Computed values

Q: What does HSE06 + SOC give for holes in As5La3Ti in P63/mcm, hexagonal?
A: The highest power factor over relaxation time (300 K) is 2.7 ×10¹⁰ W/(m K² s), the highest power factor over relaxation time (600 K) is 7.7 ×10¹⁰ W/(m K² s) and the highest power factor over relaxation time (900 K) is 13 ×10¹⁰ W/(m K² s).

Q: What does r2SCAN+rVV10 with HSE06 band edges give for a Ni atom occupying a Ga lattice site in Ga2InSb3 in Cc, monoclinic (site 4a: 0.0 0.42 -0.0)?
A: The unpaired electrons (charge 0) is 1 and the unpaired electrons (charge -1) is 2.

Task: estimate the LDA result for BrCsFI in I4/mmm, tetragonal.
Answer: calculated band gap 1.16 eV

Task: estimate the r²SCAN result for Mg3Nb2O8 in Cmce, orthorhombic.
Answer: rms displacement at 298 K (Mg, a) 0.073 Å, rms displacement at 298 K (Mg, b) 0.081 Å, rms displacement at 298 K (Mg, c) 0.075 Å, rms displacement at 298 K (Nb, a) 0.068 Å, rms displacement at 298 K (Nb, b) 0.063 Å and rms displacement at 298 K (Nb, c) 0.062 Å

Task: estimate the r²SCAN result for CsCdAlF6 in Imma.
Answer: hole mass (along b) 1.3 m_e, hole mass (along a) 10 m_e and hole mass (along c) 27 m_e

Task: estimate the r2SCAN+rVV10 result for Rb2Rh2USe6 in C2/m.
Answer: energy above hull 29 meV/atom, cohesive energy 4.30 eV/atom, density 6.09 g/cm³ and formation energy with spin-orbit coupling -1.065 eV/atom

Task: estimate the r2SCAN+rVV10 shifted to the HSE06 gap result for Ba2OPo in P4/nmm, tetragonal.
Answer: refractive index at long wavelengths 2.31, electronic permittivity 5.34, refractive index at 589 nm 2.49, birefringence at long wavelengths 0.076, birefringence at 589 nm 0.137 and onset of direct absorption at 1 per μm 2.60 eV

Task: estimate the r2SCAN+rVV10 result for the Au4InSb3 (010) surface in Cmmm, orthorhombic.
Answer: work function 4.65 eV

Q: What does r²SCAN give for Pd3TiZn2 in P4/mmm, tetragonal?
A: The permittivity at 633 nm (ε1) is -5.0 and the permittivity at 633 nm (ε2) is 16.

Task: estimate the r²SCAN result for CaIn7 in Fm-3m, cubic.
Answer: elastic constant (C11) 57.2 GPa, elastic constant (C12) 34.3 GPa and elastic constant (C44) 13.9 GPa

Task: estimate the GGA-PBEsol result for the (001) surface of VO in P4/nmm (13.4 Å film).
Answer: work function 2.89 eV

Q: What does PET-MAD-S 1.6 (machine-learned potential) give for the HfMoSb4 (010) surface in Cm, monoclinic (t_film = 3.6 Å)?
A: The surface energy is 1.00 J/m².

Task: estimate the BEEF-vdW result for Cl2Cs in C2/m, monoclinic.
Answer: lowest optical phonon at the zone centre (negative if imaginary) 22.39 cm⁻¹

Task: estimate the r2SCAN+rVV10 with HSE06 band edges result for the In vacancy in Cs2InP2Rb in Ibam, orthorhombic (growth conditions giving the lowest defect formation energy).
Answer: formation energy with Fermi level at valence band top (charge +3) 0.54 eV, formation energy with Fermi level at valence band top (charge +2) 0.66 eV, formation energy with Fermi level at valence band top (charge +1) 1.21 eV, formation energy with Fermi level at valence band top (charge -1) 3.91 eV, formation energy with Fermi level at valence band top (charge -2) 4.88 eV and formation energy with Fermi level at valence band top (charge -3) 6.30 eV

Q: What does LAK give for NiPd2Sn in Fm-3m, cubic?
A: The volume is 16.0 Å³ per atom.

Task: estimate the r2SCAN+U+rVV10 result for TlVCl3 in P63/mmc.
Answer: field gradient Vzz (Cl) -4.85 ×10²¹ V/m², field gradient's asymmetry (Cl) 0.39, quadrupole coupling size (Cl) 9.58 MHz and highest NQR line (Cl) 4.91 MHz

Q: What does r2SCAN+rVV10 give for Br12OsSe2 in C2/m, monoclinic?
A: The net magnetic moment is 0.00 μB per atom.

Task: estimate the AMSET (on r2SCAN's bands) result for K2O4U in I4/mmm, tetragonal.
Answer: mobility of electrons in the photodiode 0.8 cm²/(V s) and mobility of holes in the photodiode 3.9 cm²/(V s)

Task: estimate the r2SCAN+rVV10 result for perovskite KTaO3(110) on an orthorhombic BaTiO3(010) substrate, fit 2.
Answer: work of separation 2.85 J/m², shortest distance across 2.04 Å and interface dipole 0.569 eV

Q: What does r²SCAN give for CaIrSi3 in I4mm, tetragonal?
A: The resistivity at 300 K is 33.0 μΩ cm.

Task: estimate the r²SCAN result for HoN in Fm-3m, cubic.
Answer: mean Bader charge (Ho) 1.90 e and mean Bader charge (N) -1.90 e

Task: estimate the r2SCAN+rVV10 result for C13H9F2NO in P-1, triclinic.
Answer: bulk modulus 16 GPa

Q: What does r²SCAN give for PdSc2Zn3 in Fmmm, orthorhombic?
A: The mean Bader basin volume (Sc) is 11.5 Å³, the mean Bader basin volume (Pd) is 23.7 Å³ and the mean Bader basin volume (Zn) is 18.3 Å³.

Q: What does r2SCAN with HSE06 band edges give for Mg on Al's site in CuZn2AlSe4 in I-42m?
A: The transition level above valence band (0/-1) is 0.11 eV and the transition level below conduction band (0/-1) is 2.13 eV.

Q: What does GGA-PBEsol give for elpasolite AlF6K2Li?
A: The lowest optical phonon at the zone centre (negative if imaginary) is 111.1 cm⁻¹.

Q: What does r2SCAN with HSE06 band edges give for Sr on Ba's site in Ba2SrWO6 in C2/m (in the growth that favours it most) (remark: further charges may be stable)?
A: The formation energy with Fermi level at valence band top (charge 0) is 0.12 eV.

Task: estimate the r2SCAN+rVV10 result for BaBi2CdMg in P3m1, trigonal.
Answer: mean Bader basin volume (Ba) 29.8 Å³, mean Bader basin volume (Mg) 8.7 Å³, mean Bader basin volume (Cd) 27.3 Å³ and mean Bader basin volume (Bi) 51.6 Å³

Q: What does r²SCAN give for the (114) surface of TiW3 in Immm?
A: The work function is 4.28 eV.

Q: What does r2SCAN+rVV10 give for AtCl2Y in C2/m, monoclinic?
A: The mean Bader basin volume (Y) is 14.8 Å³, the mean Bader basin volume (At) is 56.1 Å³ and the mean Bader basin volume (Cl) is 34.1 Å³.

Q: What does r2SCAN+U shifted to the HSE06 gap give for Ac2MgVO6 in R-3?
A: The refractive index at 589 nm (across c) is 2.21 and the refractive index at 589 nm (along c) is 2.24.

Q: What does r²SCAN give for AlMgY4Zn2 in R-3m, rhombohedral?
A: The mean Bader charge (Y) is 1.35 e, the mean Bader charge (Mg) is 0.08 e, the mean Bader charge (Zn) is -1.81 e and the mean Bader charge (Al) is -1.87 e.

Task: estimate the PBEsol+DMFT result for the AlNi2Pt6 (100) surface in C2/m, monoclinic (t_film = 8.1 Å).
Answer: calculated band gap 0.00 eV